BiCuOSe in P4/nmm by r²SCAN+rVV10 => density 8.95 g/cm³, formation energy ΔEcp relative to the most competing phases -11 meV atom⁻¹, cohesive energy (E_coh) 3.82 eV/atom [experiment: density 8.9 g/cm³ (ZrCuSiAs type, 298 K, theoretical density from lattice parameters)]
LaO4Ta in C2/c by r2SCAN meta-GGA => orientationally averaged coefficient of linear thermal expansion αL at 300 K from fully quasiharmonic r²SCAN calculations 10.5 ppm/K, degree of cancellation of the positive thermal expansivity contribution by negative-γ phonon modes at T = 300 K (r2SCAN meta-GGA) 0.0 % [experiment: LaO4Ta (layered perovskite): linear thermal expansion coefficient 5.33 10⁻⁶/K (dilatometry)]
KLaO4Ra2 in Cmmm by r2SCAN meta-GGA (remark: without LO-TO splitting) => top zone-centre optical mode 411 cm-1
CsFFeSe in Ima2 by r2SCAN meta-GGA => max. AM spin splitting 0.06 eV, average altermagnetic spin splitting 0.017 eV, E(lowest non-altermagnetic order) − E(lowest altermagnetic order) 8.8 meV per magnetic atom
RuSc2Tc3 in R-3m by PBEsol with the coupling to phonons => electronic specific heat coefficient γ 23.83 mJ/(mol K²)
Fe3Li2Ni9P7 in P-6, double counting: fixed, kelvin: 600 by PBEsol+DMFT at 600 K with a fixed double counting => magnetic-ion contribution to the states at the poorer edge of the DMFT gap (0 if there is no gap or a wide band sets it) 0.0 %
SrGeF4 in P4/nmm by r²SCAN+rVV10 => computed band gap 4.58 eV
Mg2O4Si in Fd-3m, temperature: 300, bands: hse06, carriers: electrons, doping: 19 by AMSET (r²SCAN's bands fitted to HSE06's, with spin-orbit coupling) => AMSET-calculated electron mobility μe at 300 K 227 cm² V⁻¹ s⁻¹, electron mobility μe at 300 K along the second-highest-mobility axis (AMSET) 227 cm² V⁻¹ s⁻¹, relative contribution of polar optical phonons to electron scattering in the pure crystal at 300 K 92 %, 1/τ_POP (electrons, pure crystal, 300 K) 17.6 per ps, μe (n = 10¹⁹ cm⁻³, 300 K, AMSET) 95 cm² V⁻¹ s⁻¹, σ (AMSET, ne = 10¹⁹ cm⁻³, T = 300 K) 152 S/cm
GaZr in I4_1/amd by r2SCAN meta-GGA => ΔHf -0.72 eV/atom
Nb3Se3Sn in P6_3/m by r2SCAN meta-GGA => density 7.02 g/cm³, formation energy ΔEcp relative to the most competing phases 296 meV atom⁻¹, cohesive energy (E_coh) 4.82 eV/atom, DOS at EF 0.36 per eV per atom
BaGaLiPt3 in Amm2 by r2SCAN meta-GGA => density 11.77 g/cm³, cohesive energy (E_coh) 4.65 eV/atom, DOS at EF 0.33 per eV per atom
Cd3HgS4 in P-43m by GGA-PBE => ΔHf -0.53 eV/atom